Computed values

With DFT-r2SCAN, we obtain for Mg$_{11}$Au$_4$In$_9$ in Cmmm, #65 an E$_{hull}$ of 8 meV/atom, an E$_{coh}$ per atom of 2.55 eV atom⁻¹, a D(E$_F$) of 0.35 per eV per atom, a γ$_{band}$ of 19.7 mJ/(mol K²), a mass density of 6.80 g/cm³ and a formation energy E$_f$ calculated with spin–orbit coupling (SOC) of -0.306 eV atom⁻¹.
With DFT-r2SCAN, we obtain for La$_2$Ni$_3$Al$_9$ in C2/c, #15 an E$_{hull}$ of 90 meV/atom, an E$_{coh}$ per atom of 4.39 eV atom⁻¹, a D(E$_F$) of 0.41 per eV per atom, a γ$_{band}$ of 13.4 mJ/(mol K²) and a mass density of 4.92 g/cm³.
With DFT-r2SCAN, we obtain for Mo$_2$IrPt in Pmm2, #25 an E$_{hull}$ of 0.0 meV/atom, an E$_{coh}$ per atom of 6.37 eV atom⁻¹, a D(E$_F$) of 0.51 per eV per atom, a γ$_{band}$ of 4.76 mJ/(mol K²), a mass density of 16.14 g/cm³ and a formation energy E$_f$ calculated with spin–orbit coupling (SOC) of -0.351 eV atom⁻¹.
Calculations on La$_4$Bi$_2$N$_2$Se in C2/m, #12 with r2SCAN+rVV10 yield an E$_{hull}$ of 51 meV/atom, an E$_{coh}$ per atom of 5.38 eV atom⁻¹, a D(E$_F$) of 0.23 per eV per atom, a γ$_{band}$ of 4.86 mJ/(mol K²), a mass density of 6.75 g/cm³ and a formation energy E$_f$ calculated with spin–orbit coupling (SOC) of -1.575 eV atom⁻¹.
Calculations on Sc3MgN in C2/m with DFT-r2SCAN yield an E$_{hull}$ of 73 meV/atom, an E$_{coh}$ per atom of 4.54 eV atom⁻¹, a D(E$_F$) of 0.53 per eV per atom, a γ$_{band}$ of 6.20 mJ/(mol K²) and a mass density of 3.02 g/cm³.
With r2SCAN+rVV10, we obtain for BaScAs in P4/nmm, #129 an E$_{hull}$ of 27 meV/atom, an E$_{coh}$ per atom of 4.28 eV atom⁻¹, a D(E$_F$) of 0.73 per eV per atom, a γ$_{band}$ of 5.13 mJ/(mol K²) and a mass density of 4.31 g/cm³.
Calculations on NiPtZnAl in F-43m with DFT-r2SCAN yield an E$_{hull}$ of 31 meV/atom, an E$_{coh}$ per atom of 4.50 eV atom⁻¹, a D(E$_F$) of 0.44 per eV per atom, a γ$_{band}$ of 4.16 mJ/(mol K²), a mass density of 10.99 g/cm³ and a formation energy E$_f$ calculated with spin–orbit coupling (SOC) of -0.637 eV atom⁻¹.
Calculations on YRh$_4$In$_3$ in P4/mmm, #123 with DFT-r2SCAN yield an E$_{hull}$ of 0.0 meV/atom, an E$_{coh}$ per atom of 4.82 eV atom⁻¹, a D(E$_F$) of 0.23 per eV per atom, a γ$_{band}$ of 4.40 mJ/(mol K²) and a mass density of 10.21 g/cm³.
Calculations on BaIrGa$_6$ in P4/mmm, #123 with DFT-r2SCAN yield an E$_{hull}$ of 26 meV/atom, an E$_{coh}$ per atom of 3.75 eV atom⁻¹, a D(E$_F$) of 0.35 per eV per atom, a γ$_{band}$ of 6.64 mJ/(mol K²), a mass density of 7.77 g/cm³ and a formation energy E$_f$ calculated with spin–orbit coupling (SOC) of -0.475 eV atom⁻¹.
Calculations on Mg2HfIr3 in Cmmm with DFT-r2SCAN yield an E$_{hull}$ of 0.0 meV/atom, an E$_{coh}$ per atom of 5.94 eV atom⁻¹, a D(E$_F$) of 0.26 per eV per atom, a γ$_{band}$ of 3.60 mJ/(mol K²), a mass density of 14.28 g/cm³ and a formation energy E$_f$ calculated with spin–orbit coupling (SOC) of -0.727 eV atom⁻¹.
Calculations on Cu2Ag2Au3 in Cmmm with DFT-r2SCAN yield an E$_{hull}$ of 40 meV/atom, an E$_{coh}$ per atom of 3.42 eV atom⁻¹, a D(E$_F$) of 0.27 per eV per atom, a γ$_{band}$ of 4.41 mJ/(mol K²), a mass density of 13.84 g/cm³ and a formation energy E$_f$ calculated with spin–orbit coupling (SOC) of -0.034 eV atom⁻¹.
With DFT-r2SCAN, we obtain for V12PtAl3 in Pmmm an E$_{hull}$ of 65 meV/atom, an E$_{coh}$ per atom of 4.80 eV atom⁻¹, a D(E$_F$) of 1.09 per eV per atom, a γ$_{band}$ of 41.1 mJ/(mol K²), a mass density of 6.72 g/cm³ and a formation energy E$_f$ calculated with spin–orbit coupling (SOC) of -0.276 eV atom⁻¹.